Simulation summary

- monoclinic Ca2GaMoO6 (No. 14): r2SCAN+U band gap pressure coefficient -4.9 meV/GPa, calculated bandgap volume deformation potential α_V 0.87 eV, calculated direct-gap volume deformation potential a_V 1.01 eV, normalized volume derivative of the magnetic moment, (V/M)(dM/dV) 0.30, hydrostatic bulk modulus 179 GPa
- monoclinic Cu2Al2TeSe3 (No. 5), temp. 600 K: r2SCAN phononic part of the thermal conductivity for heat flow along the crystallographic a axis 2.7 W m-1 K-1, κ_L,b 2.5 W m-1 K-1, κ_L along c 2.6 W m-1 K-1
- orthorhombic Ca2SnO4 (No. 55), (001) in-plane biaxial strain of +1.5%: PBEsol calculated E_g 2.84 eV; vs experiment: unstrained Ca2SnO4 (Pbam): band gap = 5.05 eV
- orthorhombic Bi2TiO5 (No. 36): r2SCAN (remark: signs depend on the cell's orientation) piezo coefficient d15 -6.6 pC/N, piezo coefficient d24 22.3 pC/N, piezo coefficient d31 6.7 pC/N, piezo coefficient d32 13.6 pC/N, piezo coefficient d33 25.3 pC/N
- Sb8Se3S9 (P-1): HSE06 Seebeck coefficient along the most conductive principal axis at 900 K without doping -822 μV K⁻¹, S (undoped, second-best conducting axis, 900 K) -150 μV K⁻¹, 900 K undoped thermopower along the axis of third-highest σ 88 μV K⁻¹
- brannerite-type CdV2O6, point defect v_O, most favourable growth environment for this defect, position 4i, (x, y, z) = (0.33, 0, 0.87): r2SCAN with HSE06 band edges (remark: further charges may be stable) defect formation enthalpy with the Fermi energy at midgap 0.20 eV
- CaAg/zinc selenide (001) Schottky junction: r2SCAN interface energy E_int -1.99 J/m^2
- rock-salt ScSb: r2SCAN+rVV10 (remark: without LO-TO splitting) maximum zone-center phonon frequency (no LO-TO splitting) 216 cm-1
- tetragonal La4Zn3Sb8 (No. 121): r2SCAN+rVV10 average QTAIM charge of La 1.50 e, average QTAIM charge of Zn 0.18 e, average QTAIM charge of Sb -0.81 e
- tetragonal BaSr3Mo4O12 (No. 129): r2SCAN+U total magnetic moment per atom 0.00 μ_B/atom
- tetragonal VRh6Ir (No. 123): r2SCAN imaginary part of the interband dielectric function at 3 eV 18, imaginary part of the interband dielectric function at 5 eV 4.6
- non-crystalline silicon yttrium oxide (Si0.77Y0.23O1.885): r2SCAN+rVV10 (remark: a learned potential made the glass) mass density 2.914 g cm⁻³, Young's modulus 67.909 GPa, average coordination number of the cations 4.498, avg. bond length 1.838 Å, per-atom formation energy -3.155 eV/atom
- cubic Zn4SeS3 (No. 215), temp. 300 K: r2SCAN percentage ratio of third-order to harmonic forces under classical thermal sampling 21, Γ_4ph as a percentage of Γ_total for heat-carrying phonons 15, coherence contribution to lattice thermal conductivity in percent 1
- Ba2ZnCl6 (P21/c): r2SCAN+rVV10 ⟨V_Bader⟩(Ba) 25.7 Å3, ⟨V_Bader⟩(Zn) 10.3 Å3, ⟨V_Bader⟩(Cl) 30.1 Å3
- CoBiSb (Pmn21), 121Sb Mössbauer spectrum: r2SCAN δ_IS (Sb, rel. to InSb) -0.34 mm/s, antimony nuclear quadrupole coupling e²Qq 8.57 mm/s, principal EFG component V_zz at the Sb site -19.5 ×10²¹ V/m², asymmetry parameter η of the Sb EFG tensor 0.09
- triclinic LiGeTe2 (No. 2): r2SCAN ρ 4.74 g cm⁻³, E_hull (compound itself excluded from the hull) -14 meV/atom, atomization energy per atom 3.00 eV/atom; vs experiment: LiGeTe2 (triclinic): density = 4.9 g/cm³ (X-ray density)
- cubic ZrNiCu4 (No. 216): r2SCAN intraband plasma frequency 2.68 eV, r.m.s. Fermi speed 3.71 ×10⁵ m/s, resistivity–mean free path product (ρλ) 27.2 ×10⁻¹⁶ Ω m²
- orthorhombic WO3 (No. 63): r2SCAN principal EFG component V_zz at the W site -15.0 ×10²¹ V/m², asymmetry parameter η of the W EFG tensor 0.90
- monoclinic Cs3VO(CO3)(O2)2 (No. 8): r2SCAN 44 component of the elastic stiffness tensor in Voigt notation 12.9 GPa, 55 component of the elastic stiffness tensor in Voigt notation 10.8 GPa, 66 component of the elastic stiffness tensor in Voigt notation 5.5 GPa, 15 component of the elastic stiffness tensor in Voigt notation -0.5 GPa, 25 component of the elastic stiffness tensor in Voigt notation -1.0 GPa, 35 component of the elastic stiffness tensor in Voigt notation -1.0 GPa
- GeSi5C6 (Pmm2): r2SCAN transverse elastic wave velocity in the polycrystal 7.251 km s⁻¹, Debye temperature Θ_D from the average sound velocity 1081 K
- Ca4NiO6 (R-3c), (11-20) surface, ending in 2 Ca over 2 O, from the bulk band edges: HSE06 E_vac − E_CBM 2.10 eV
- cubic HfNi4Sn (No. 216): r2SCAN mean atomic volume 13.3 Å3/atom
- c-In2O3, Ga_In–F_O: HSE06 defect magnetic moment μ in the q = +1 state 0 Bohr magnetons
- cubic Cs2AgCmBr6 (No. 225): r2SCAN+rVV10 net magnetisation 0.00 μB per formula unit